Simulation summary

formula & space group & theory & result \\
\hline
OsRuFe$_2$P$_8$ & No. 12 & SevenNet-0+D3(BJ) (machine-learned potential) & cell volume V (24 atoms) 318.7 Å³ \\
Ca$_2$Ag$_8$ZnHg & No. 187 & HSE06 & cell volume V (12 atoms) 257.9 Å³ \\
SrCa3O4 & Pm-3m & PBEsol & cell volume V 115.6 Å³; number of atoms in the cell 8 \\
CsLi$_2$F$_3$ & No. 139 & PET-MAD-S 1.6 (machine-learned potential) & cell volume V 161.0 Å³; number of formula units Z 2 \\
Mg$_2$HgZnS$_4$ & No. 160 & MACE-MPA-0 (machine-learned potential) & cell volume V (hexagonal axes, 24 atoms) 561.8 Å³ \\
EuSrGd4O8 & Pmc21 & PBE+U & cell volume V (Z = 2) 435.7 Å³ \\
RaCoF$_6$ & No. 12 & r2SCAN+U & cell volume V 229.6 Å³; number of formula units Z 2 \\
Zn$_2$Y & No. 227 & LDA & cell volume V 418.7 Å³; number of atoms in the cell 24; volume per atom 17.45 Å³ \\
ordered GaAs$_{0.75}$Sb$_{0.25}$ & No. 25 & PET-OMat-S (machine-learned potential) & cell volume V 202.4 Å³; number of atoms in the cell 8; volume per atom 25.30 Å³ \\
KLaO$_2$ & No. 141 & r2SCAN & cell volume V 289.6 Å³; number of formula units Z 4 \\
rhenium selenide sulfide (ReSeS) & No. 216 & r2SCAN+rVV10 & cell volume V (Z = 16) 898.6 Å³ \\
RaNiCl6 & R-3m & PET-MAD-S 1.6 (machine-learned potential) & cell volume V (hexagonal axes, 24 atoms) 616.3 Å³; volume per atom 25.68 Å³ \\
C$_{34}$H$_{24}$Se$_2$ & No. 15 & HSE06+D3(BJ) & cell volume V (Z = 4) 2375 Å³; volume per atom 9.895 Å³ \\
CeRuPN & No. 129 & r2SCAN & cell volume V (8 atoms) 131.0 Å³ \\
3R-copper(I) aluminate & - & PBEsol & cell volume V (hexagonal axes, 12 atoms) 118.9 Å³ \\
YNiHgSi$_2$ & No. 119 & SOGGA & cell volume V (Z = 2) 167.7 Å³; volume per atom 16.77 Å³ \\